Simulation summary

compound & symmetry & functional & result \\
\hline
AlYSe₃ & Pm & r²SCAN+rVV10 & electron effective mass for density of states calculations 0.67 m0; Nc at 300 K 1.4e+19 per cm³; splitting between the lowest and second-lowest conduction bands 0.76 eV; effective hole mass 0.97 m0; valence band DOS mass 1.9 m0; NV (300 K) 6.4e+19 per cm³ \\
CaBi2O5 & C2/c & DFT (r2SCAN) & electron effective mass for density of states calculations 2.2 m0; Nc at 300 K 8e+19 per cm³; splitting between the lowest and second-lowest conduction bands 0.05 eV; effective hole mass 2.4 m0; valence band DOS mass 2.7 m0; NV (300 K) 1.1e+20 per cm³ \\
MoInO₄ & Cmmm & r²SCAN+U & electron effective mass for density of states calculations 3.8 m0; Nc at 300 K 1.8e+20 per cm³; energy separation to the next conduction band of the same spin 0.22 eV; separation between the spin-up and spin-down conduction band minima 0.55 eV; effective hole mass 1.4 m0; valence band DOS mass 1.8 m0 \\
Sc₂BeCeN₄ & Cmcm & DFT (r2SCAN) & electron effective mass for density of states calculations 2.6 m0; Nc at 300 K 1e+20 per cm³; splitting between the lowest and second-lowest conduction bands 0.00 eV; effective hole mass 0.48 m0; valence band DOS mass 0.54 m0; NV (300 K) 1e+19 per cm³ \\
MnNa₂I₂Br₂ & Cmmm & r²SCAN+U+rVV10 & electron effective mass for density of states calculations 4.1 m0; Nc at 300 K 2.1e+20 per cm³; energy separation to the next conduction band of the same spin 0.42 eV; effective hole mass 0.97 m0; valence band DOS mass 4.5 m0; NV (300 K) 2.4e+20 per cm³ \\
PuCdCsSe₃ & Cmcm & r²SCAN+rVV10 & electron effective mass for density of states calculations 4.3 m0; Nc at 300 K 2.3e+20 per cm³; energy separation to the next conduction band of the same spin 0.07 eV; separation between the spin-up and spin-down conduction band minima 0.97 eV; effective hole mass 2.3 m0; valence band DOS mass 1.7 m0 \\
MnNaF₃ & R3c & r²SCAN+U & electron effective mass for density of states calculations 0.55 m0; Nc at 300 K 1e+19 per cm³; energy separation to the next conduction band of the same spin 1.86 eV; effective hole mass 34 m0; valence band DOS mass 35 m0; NV (300 K) 5.2e+21 per cm³ \\
TlCuScCl6 & C2 & r²SCAN+rVV10 & electron effective mass for density of states calculations 13 m0; Nc at 300 K 1.1e+21 per cm³; energy separation to the next conduction band of the same spin 2.46 eV; effective hole mass 4.2 m0; valence band DOS mass 4.7 m0; NV (300 K) 2.6e+20 per cm³ \\
SrGeSe₃ & P2₁/c & r²SCAN+rVV10 & electron effective mass for density of states calculations 0.29 m0; Nc at 300 K 4e+18 per cm³; splitting between the lowest and second-lowest conduction bands 0.45 eV; effective hole mass 0.59 m0; valence band DOS mass 1.3 m0; NV (300 K) 3.6e+19 per cm³ \\
Ga₂Ca₂O₂Se₃ & P3̄m1 & r²SCAN+rVV10 & electron effective mass for density of states calculations 0.25 m0; Nc at 300 K 3.1e+18 per cm³; splitting between the lowest and second-lowest conduction bands 0.45 eV; effective hole mass 1.2 m0; valence band DOS mass 2.8 m0; NV (300 K) 1.2e+20 per cm³ \\
VScTlCl₆ & P3̄1c & r²SCAN+U+rVV10 & electron effective mass for density of states calculations 8.5 m0; Nc at 300 K 6.2e+20 per cm³; energy separation to the next conduction band of the same spin 0.01 eV; valence band DOS mass 25 m0; NV (300 K) 3.2e+21 per cm³; separation of the two highest valence bands in the VBM spin channel 0.00 eV \\
Tl3Mg2MnCl9 & P-3m1 & r²SCAN+U+rVV10 & electron effective mass for density of states calculations 0.89 m0; Nc at 300 K 2.1e+19 per cm³; energy separation to the next conduction band of the same spin 0.31 eV; effective hole mass 2.3 m0; valence band DOS mass 3.8 m0; NV (300 K) 1.9e+20 per cm³ \\
GaMgF₅ & C222₁ & DFT (r2SCAN) & electron effective mass for density of states calculations 0.57 m0; Nc at 300 K 1.1e+19 per cm³; splitting between the lowest and second-lowest conduction bands 2.78 eV; effective hole mass 14 m0; valence band DOS mass 18 m0; NV (300 K) 1.8e+21 per cm³ \\
K₂PaP₂O₈ & P3̄ & DFT (r2SCAN) & electron effective mass for density of states calculations 11 m0; Nc at 300 K 9.1e+20 per cm³; energy separation to the next conduction band of the same spin 0.00 eV; separation between the spin-up and spin-down conduction band minima 0.19 eV; valence band DOS mass 22 m0; NV (300 K) 2.6e+21 per cm³ \\
CrN₂H₆F₃ & C2/m & r²SCAN+U+rVV10 & electron effective mass for density of states calculations 5.6 m0; Nc at 300 K 3.3e+20 per cm³; energy separation to the next conduction band of the same spin 0.73 eV; valence band DOS mass 35 m0; NV (300 K) 5.3e+21 per cm³; separation of the two highest valence bands in the VBM spin channel 0.07 eV \\
AgBC₄N₄ & P4̄3m & DFT (r2SCAN) & electron effective mass for density of states calculations 12 m0; Nc at 300 K 9.9e+20 per cm³; splitting between the lowest and second-lowest conduction bands 0.00 eV; effective hole mass 10 m0; valence band DOS mass 26 m0; NV (300 K) 3.3e+21 per cm³ \\